Ta2NbB2 (tantalum niobium boride) (P4/mbm, #127) / r²SCAN / total spin moment: 0.00 μB/formula unit
Ca2SrGe2O7 (I4/mmm, #139) / r²SCAN / total spin moment: 0.00 μB/formula unit